r2SCAN+rVV10 run on La6Ir2Se3S [C2/m] finished: wavelength (dip in reflectance) = 670 nm, reflectance (dip in reflectance) = 19 %